B-type Sc₂O₃, Oᵢ
functional: r2SCAN with HSE06 band edges
trap level Et − Ev (2+/1+): 0.77 eV
trap depth Ec − Et (2+/1+): 4.46 eV
trap level Et − Ev (1+/0): 0.86 eV
trap depth Ec − Et (1+/0): 4.37 eV
trap level Et − Ev (0/2-): 2.24 eV
trap depth Ec − Et (0/2-): 2.99 eV

ZnSnAsP in I212121, As vacancy
functional: HSE06
trap level Et − Ev (1+/0): 0.42 eV
trap depth Ec − Et (1+/0): 0.72 eV
trap level Et − Ev (0/1-): 0.69 eV
trap depth Ec − Et (0/1-): 0.45 eV

zinc-blende Ge₀.₅Si₀.₅, Al_{Si}
functional: DD-RSH-CAM
trap level Et − Ev (0/1-): 0.03 eV
trap depth Ec − Et (0/1-): 0.97 eV

rock-salt MgS in Fm-3m, Mgᵢ
functional: HSE06
remark: further charges may be stable
trap level Et − Ev (2+/1+): 3.31 eV
trap depth Ec − Et (2+/1+): 0.50 eV

Ag2Al2SeS3 in C2, Se on Al's site
functional: r2SCAN with HSE06 band edges
trap level Et − Ev (2-/3-): 2.68 eV
trap depth Ec − Et (2-/3-): 0.23 eV

V₂Ta₂BaO₁₁ in R-3m, v_{O}, Wyckoff 9d, x = 0.5, y = 0, z = 0.5
functional: HSE06
remark: further charges may be stable; By its imaginary polar vibration the perfect crystal would distort at 0 K, and these numbers are for the undistorted form
trap level Et − Ev (2+/1+): 3.53 eV
trap depth Ec − Et (2+/1+): 0.57 eV

Mg₆GeO₈ in Fm-3m, Al_{Ge}
functional: r2SCAN with HSE06 band edges
remark: further charges may be stable
trap level Et − Ev (0/1-): 1.84 eV
trap depth Ec − Et (0/1-): 4.35 eV

Ga₂InAs₃ in Cc, V_{In}
functional: HSE06
trap level Et − Ev (1+/3-): 0.71 eV
trap depth Ec − Et (1+/3-): 0.30 eV

o-HfO₂ in Pca2₁, Sc_{Hf}-Ti_{Hf} complex
functional: r2SCAN
remark: the host may rearrange around Sc_Hf–Ti_Hf(+1)
trap level Et − Ev (1+/0): -0.05 eV

β-LiAsSe₂, As_{Se}, 4a site at (0.26, 0.29, 0.28)
functional: r2SCAN with HSE06 band edges
trap level Et − Ev (3+/1+): 0.02 eV
trap depth Ec − Et (3+/1+): 1.27 eV
trap level Et − Ev (1+/1-): 0.19 eV
trap depth Ec − Et (1+/1-): 1.09 eV

non-crystalline ZrO (atomic ratio Zr:O = 33.3:66.7), Se_{O}, mean value for the sites sampled
functional: HSE06
remark: this method failed its lab check; a learned potential made the glass; the carrier often lies away from the defect
trap level Et − Ev (0/1-): 4.47 eV
trap depth Ec − Et (0/1-): 0.74 eV

kesterite SnZnCu₂Se₄ in I-4, Sn_{Zn}
functional: HSE06
remark: further charges may be stable
trap level Et − Ev (2+/1+): 0.56 eV
trap depth Ec − Et (2+/1+): 0.43 eV

WSrBa₂O₆ in C2/m, N_{O}, on the 8j site with fractional coordinates 0.04, 0.27, 0.32
functional: HSE06
trap level Et − Ev (3+/2+): 0.90 eV
trap depth Ec − Et (3+/2+): 3.40 eV
trap level Et − Ev (2+/1+): 1.85 eV
trap depth Ec − Et (2+/1+): 2.45 eV
trap level Et − Ev (1+/1-): 2.08 eV
trap depth Ec − Et (1+/1-): 2.22 eV

AgIrS₂O₈ in C2/m, V_{Ag}
functional: r2SCAN with HSE06 band edges
remark: further charges may be stable
trap level Et − Ev (0/1-): 0.90 eV
trap depth Ec − Et (0/1-): 2.72 eV

ordered Cd₀.₂₅Zn₀.₇₅Se in P-4m2, Se_{Cd}
functional: DD-RSH-CAM
trap level Et − Ev (1-/2-): 2.10 eV
trap depth Ec − Et (1-/2-): 0.60 eV

TiMg₃SrN₄ in I4₁/a, V_{N}, Wyckoff site 16f, x = 0.08, y = 0.08, z = 0.69
functional: r2SCAN with HSE06 band edges
trap level Et − Ev (0/1-): 2.98 eV
trap depth Ec − Et (0/1-): 0.61 eV